Simulation summary

Calculations on the tetragonal Pb3Sn2S3Se2 (100) surface (space group No. 107) (slab thickness = 8.4 Å) with DFT (r2SCAN) yield an E_vac − E_VBM of 4.60 eV.

With hybrid DFT (HSE06), we obtain for Ga3Al2BAs6 (space group P3m1) (+1.6% biaxial strain in the (0001) plane) a lowest zone-centre optic mode frequency (negative when imaginary) of 44.08 cm^-1.